Computed values

PET-MAD-S 1.6 (machine-learned potential) gives Ta2NbV2 in Amm2 a unit cell volume (20 atoms) of 327.6 Å³.